Simulation summary

With DFT (r2SCAN), we obtain for W3CrB4 (space group Imm2) an energy above the ground-state hull of 0.0 meV per atom, an E_coh per atom of 6.92 eV atom⁻¹, a N(E_F) of 0.29 per eV per atom, an unrenormalised electronic heat capacity coefficient of 5.52 mJ/(mol K²), a D_calc of 13.47 g/cm³ and a spin-orbit-corrected formation energy per atom of -0.382 eV atom⁻¹.

With r2SCAN+rVV10, we obtain for K2AgPa2Se6 (space group C2/c) an energy above the ground-state hull of 43 meV per atom, an E_coh per atom of 4.57 eV atom⁻¹, a N(E_F) of 0.57 per eV per atom, an unrenormalised electronic heat capacity coefficient of 14.9 mJ/(mol K²), a D_calc of 5.35 g/cm³ and a spin-orbit-corrected formation energy per atom of -1.403 eV atom⁻¹.

With DFT (r2SCAN), we obtain for ScHf3P4 (space group P2/c) an energy above the ground-state hull of 36 meV per atom, an E_coh per atom of 6.06 eV atom⁻¹, a N(E_F) of 0.35 per eV per atom, an unrenormalised electronic heat capacity coefficient of 6.48 mJ/(mol K²), a D_calc of 8.12 g/cm³ and a spin-orbit-corrected formation energy per atom of -1.471 eV atom⁻¹.

With DFT (r2SCAN), we obtain for SrAg3Ga3 (space group R-3m) an energy above the ground-state hull of 95 meV per atom, an E_coh per atom of 2.91 eV atom⁻¹, a N(E_F) of 0.24 per eV per atom, an unrenormalised electronic heat capacity coefficient of 4.06 mJ/(mol K²) and a D_calc of 7.19 g/cm³.

With DFT (r2SCAN), we obtain for Zr2ZnAl (space group P4/mmm) an energy above the ground-state hull of 72 meV per atom, an E_coh per atom of 4.48 eV atom⁻¹, a N(E_F) of 0.82 per eV per atom, an unrenormalised electronic heat capacity coefficient of 7.72 mJ/(mol K²) and a D_calc of 6.06 g/cm³.

With DFT (r2SCAN), we obtain for VCrPd4 (space group P4/mmm) an energy above the ground-state hull of 33 meV per atom, an E_coh per atom of 4.30 eV atom⁻¹, a N(E_F) of 1.02 per eV per atom, an unrenormalised electronic heat capacity coefficient of 14.46 mJ/(mol K²) and a D_calc of 10.17 g/cm³.

Calculations on ScTiPd4 (space group Cmcm) with DFT (r2SCAN) yield an energy above the ground-state hull of 45 meV per atom, an E_coh per atom of 4.92 eV atom⁻¹, a N(E_F) of 0.54 per eV per atom, an unrenormalised electronic heat capacity coefficient of 7.62 mJ/(mol K²) and a D_calc of 9.11 g/cm³.

Calculations on CaAc3Mn4O12 (space group Amm2) with r2SCAN+U yield an energy above the ground-state hull of 0.0 meV per atom, a N(E_F) of 0.08 per eV per atom, an unrenormalised electronic heat capacity coefficient of 3.8 mJ/(mol K²), a D_calc of 7.78 g/cm³ and a spin-orbit-corrected formation energy per atom of -2.906 eV atom⁻¹.

Calculations on SrRh5P3 (space group Cmcm) with DFT (r2SCAN) yield an energy above the ground-state hull of 78 meV per atom, an E_coh per atom of 5.22 eV atom⁻¹, a N(E_F) of 0.32 per eV per atom, an unrenormalised electronic heat capacity coefficient of 6.75 mJ/(mol K²) and a D_calc of 8.05 g/cm³.

With DFT (r2SCAN), we obtain for BaZn2F7 (space group Cmmm) an energy above the ground-state hull of 80 meV per atom, an E_coh per atom of 3.88 eV atom⁻¹, a N(E_F) of 0.38 per eV per atom, an unrenormalised electronic heat capacity coefficient of 9.0 mJ/(mol K²) and a D_calc of 5.07 g/cm³.

With DFT (r2SCAN), we obtain for YFe2GeP (space group I4mm) an energy above the ground-state hull of 137 meV per atom, an E_coh per atom of 4.80 eV atom⁻¹, a N(E_F) of 0.45 per eV per atom, an unrenormalised electronic heat capacity coefficient of 5.30 mJ/(mol K²) and a D_calc of 6.47 g/cm³.

With DFT (r2SCAN), we obtain for TmCuSi (space group P63/mmc) an energy above the ground-state hull of 0.0 meV per atom, a N(E_F) of 0.35 per eV per atom, an unrenormalised electronic heat capacity coefficient of 2.46 mJ/(mol K²) and a D_calc of 8.14 g/cm³.

Calculations on Y6Pd2Si (space group P-62m) with DFT (r2SCAN) yield an energy above the ground-state hull of 98 meV per atom, an E_coh per atom of 4.73 eV atom⁻¹, a N(E_F) of 0.51 per eV per atom, an unrenormalised electronic heat capacity coefficient of 10.89 mJ/(mol K²) and a D_calc of 5.59 g/cm³.

With DFT (r2SCAN), we obtain for Ca3Zn3In (space group C2/m) an energy above the ground-state hull of 57 meV per atom, an E_coh per atom of 2.20 eV atom⁻¹, a N(E_F) of 0.64 per eV per atom, an unrenormalised electronic heat capacity coefficient of 10.57 mJ/(mol K²) and a D_calc of 4.03 g/cm³.

Calculations on PdZnIn (space group I4/mmm) with DFT (r2SCAN) yield an energy above the ground-state hull of 70 meV per atom, an E_coh per atom of 3.06 eV atom⁻¹, a N(E_F) of 0.34 per eV per atom, an unrenormalised electronic heat capacity coefficient of 2.40 mJ/(mol K²) and a D_calc of 9.05 g/cm³.

Calculations on Ca2MnNi2 (space group C2/m) with DFT (r2SCAN) yield an energy above the ground-state hull of 92 meV per atom, an E_coh per atom of 3.42 eV atom⁻¹, a N(E_F) of 0.48 per eV per atom, an unrenormalised electronic heat capacity coefficient of 5.70 mJ/(mol K²) and a D_calc of 4.26 g/cm³.